Computed values

Task: estimate the PET-OMAD-S (machine-learned potential) result for Ta2MoB6 [R-3m, no. 166] (remark: doubtful: the cell and its end members may not have kept one structure).
Answer: mixing energy relative to TaB2 and MoB2 in the P6/mmm structure 3.008 meV atom⁻¹